Computed values

At the DD-RSH-CAM with spin-orbit coupling level, Na<sub>3</sub>Ga<sub>5</sub>S<sub>6</sub> (No. 12) shows a calculated DD-RSH-CAM minimum direct gap minus fundamental gap of 0.05 eV.